DFT results

compound	space group	method	result
Ni3Sn	Pmmn	r2SCAN	unit cell volume (Z = 2) 100.2 Å³
Rb2Sc5MgIr8Ge2	I4/mmm	r2SCAN+rVV10	unit cell volume 688.7 Å³; number of formula units Z 2